Formula  Symmetry  Method  Result
diamond-cubic germanium  Fd3̄m, no. 227  r2SCAN meta-GGA  volume of the conventional unit cell (8 atoms) 183.2 Å³
calcium indium aluminum telluride (CaInAlTe₄)  P4/nbm, no. 125  MACE-MPA-0 (machine-learned potential)  cell volume V 482.0 Å³; number of atoms in the cell 14